Calculated properties

Calculations on the (011) surface of Ti5CN4 (space group Immm, orthorhombic) (terminated by a half layer of Ti, with N, Ti, N, Ti and C beneath) with DFT-r2SCAN yield a surface energy of 2.25 J/m².

With DFT-r2SCAN, we obtain for La2PdCuAs2O2 (space group P-4m2, tetragonal) an EFG tensor eigenvalue V_zz for La of 9.20 ×10²¹ V/m², an EFG asymmetry (La) of 0.00, a La quadrupolar coupling constant C_Q (absolute value) of 45.8 MHz, a highest La NQR frequency of 9.82 MHz, an EFG tensor eigenvalue V_zz for Cu of 1.13 ×10²¹ V/m² and an EFG asymmetry (Cu) of 0.00.